Simulation summary

Compound & Symmetry & Method & Result \\
\hline
Y$_{5}$Mg$_{4}$Zn & P4/mmm, #123 & r²SCAN & minimum yttrium–zinc bond distance d$_{min}$ 3.13 Å; minimum yttrium–magnesium bond distance d$_{min}$ 3.28 Å \\
Ti3Ta2C4 & C2/m & PBEsol & incompressibility 239 GPa \\
SrSnSeS & Pmm2, #25 & HSE06 & calculated E$_{g}$^dir 0.59 eV; calculated band gap with SOC 0.47 eV; calculated minimum vertical band gap in the presence of SOC 0.47 eV \\
Mg$_{2}$SiS$_{4}$ & P$\bar{3}$m1, #164 & SCAN+rVV10 & hole effective mass (harmonic mean over directions) 2.222 m₀ \\